First-principles data

According to PBEsol, ordered Mg₀.₅Zn₀.₅O (space group P3m1, trigonal) has a unit cell volume (12 atoms) of 142.6 Å³. At the PET-OMat-S (machine-learned potential) level, PdTiZn₂ (space group P4/mmm, tetragonal) shows a unit cell volume of 60.40 Å³ and a number of formula units Z of 1. According to r2SCAN, AmMg3P3 (space group P63/mmc) has a unit cell volume of 316.0 Å³ and a number of formula units Z of 2. According to PET-OMAD-S (machine-learned potential), Ti2Sn (space group P63/mmc) has a unit cell volume (6 atoms) of 106.0 Å³ and a volume per atom of 17.67 Å³. At the r2SCAN+U level, Ni₂O₅ZnZr (space group P2₁/c, monoclinic) shows a unit cell volume (Z = 8) of 771.8 Å³. According to r2SCAN, Ag₅Pt₂Rh (space group P3m1, trigonal) has a unit cell volume (Z = 1) of 129.4 Å³. At the r2SCAN+U level, iron orthotitanate (space group C2/c, monoclinic) shows a unit cell volume (56 atoms) of 626.6 Å³. At the PBEsol level, BNbSi (space group Cmcm, orthorhombic) shows a unit cell volume of 139.1 Å³ and a number of atoms in the cell of 12.